| crystal | space group | theory | result |
|---|---|---|---|
| AlNi₂Si₃ | I4̄2d | phonons alone in r2SCAN, at 300 K | r2SCAN electron mean free path at 300 K, including any spin-orbit correction 27.7 nm; phonon-limited electrical resistivity at 300 K 5.52 μΩ·cm |
| Li2IrGa | F-43m | the Boltzmann equation for a metal (on r2SCAN's electron-phonon coupling, with PBEsol's spin-orbit correction) | r2SCAN electron mean free path at 300 K, including any spin-orbit correction 12.9 nm; resistivity due to phonon scattering at 300 K, calculated with the r2SCAN functional and any correction for spin-orbit interaction 8.68 μΩ·cm; r2SCAN resistivity of a square wire of width 8 nm at 300 K, including any spin-orbit correction 23.7 μΩ·cm; Drude relaxation time at 300 K 14.3 fs; ρ_max/ρ_min over directions (r2SCAN, SOC-corrected where applicable) 1.00; r2SCAN electron-phonon resistivity at 300 K in the lowest-resistivity direction, including any SOC correction 8.68 μΩ·cm |
| ErB2C2 | P4/mbm | phonons alone in r2SCAN, at 300 K | r2SCAN electron mean free path at 300 K, including any spin-orbit correction 9.6 nm; resistivity due to phonon scattering at 300 K, calculated with the r2SCAN functional and any correction for spin-orbit interaction 17.42 μΩ·cm |